Computed values

According to HSE, TiZrO4 (#51) has a cell volume (24 atoms) of 277.7 Å³.

At the r2SCAN+rVV10 level, Ba3Au2F4 (Cmmm) shows a cell volume of 406.3 Å³, a number of atoms in the cell of 18 and a volume per atom of 22.57 Å³.

According to PBE+D3(BJ), wurtzite GaP (P63mc) has a cell volume of 81.18 Å³ and a number of atoms in the cell of 4.

According to r²SCAN, AuBO2 (#1) has a cell volume of 850.4 Å³ and a number of atoms in the cell of 80.

At the r2SCAN+D3(BJ) level, PtNbSSe3 (#156) shows a cell volume of 128.9 Å³ and a number of atoms in the cell of 6.

At the PET-OMAD-S (machine-learned potential) level, L11 CuPt shows a cell volume (hexagonal axes) of 80.27 Å³ and a number of atoms in the cell of 6.

According to SevenNet-0 (machine-learned potential), BiIn2S4 (#74) has a cell volume (Z = 4) of 748.9 Å³ and a volume per atom of 26.75 Å³.

According to PET-OMat-S (machine-learned potential), Fe7Re6 (R-3m) has a cell volume (hexagonal axes) of 484.6 Å³ and a number of atoms in the cell of 39.